DFT results

With r2SCAN+rVV10, we obtain for CuAlSnF7 [P1] a density of 4.70 g/cm3, a formation energy with respect to competing phases of 74 meV per atom and a cohesion energy of 4.59 eV atom⁻¹.